{"formula": "Cd2SnSiAs4", "sg": "I-4", "xc": "r²SCAN with spin-orbit coupling", "CBM spin splitting (r2SCAN) [meV]": 0.000, "proportion of spin along one axis at the top of the valence band (r2SCAN meta-GGA) [%]": 50, "valence-band-edge spin splitting calculated with r²SCAN [meV]": 2, "energy separation between the valence-band maximum and the split-off band in r2SCAN [eV]": 0.302, "r2SCAN Rashba coefficient α_R at the CBM [eV Å]": 0.03}
{"formula": "Na2PbSnO3", "sg": "R3", "xc": "r²SCAN with spin-orbit coupling", "CBM spin splitting (r2SCAN) [meV]": 690, "proportion of spin along one axis at the top of the valence band (r2SCAN meta-GGA) [%]": 50, "valence-band-edge spin splitting calculated with r²SCAN [meV]": 40, "valence-band-edge Rashba constant calculated with r²SCAN [eV Å]": 0.69, "valence-band-edge valley splitting calculated with r²SCAN [meV]": 0.000}
{"formula": "K4PdH4Te", "sg": "I4/mmm", "xc": "r²SCAN with spin-orbit coupling", "CBM spin splitting (r2SCAN) [meV]": 0.000, "valence-band-edge spin splitting calculated with r²SCAN [meV]": 0.000, "coefficient of the k-linear term in the conduction-band-edge spin splitting calculated with r2SCAN [eV Å]": 0.00, "r²SCAN linear spin-splitting constant α_VBM [eV Å]": 0.00, "valence-band-edge valley splitting calculated with r²SCAN [meV]": 0.000}
{"formula": "vacancy-ordered double perovskite potassium hexaiodoplatinate", "sg": "Fm-3m", "xc": "r²SCAN with spin-orbit coupling", "CBM spin splitting (r2SCAN) [meV]": 0.000, "valence-band-edge spin splitting calculated with r²SCAN [meV]": 0.000, "coefficient of the k-linear term in the conduction-band-edge spin splitting calculated with r2SCAN [eV Å]": 0.00, "r²SCAN linear spin-splitting constant α_VBM [eV Å]": 0.00}
{"formula": "lead metastannate", "sg": "R3c", "xc": "r²SCAN with spin-orbit coupling", "CBM spin splitting (r2SCAN) [meV]": 0.000, "valence-band-edge spin splitting calculated with r²SCAN [meV]": 7, "r2SCAN Rashba coefficient α_R at the CBM [eV Å]": 0.01, "valence-band-edge valley splitting calculated with r²SCAN [meV]": 7}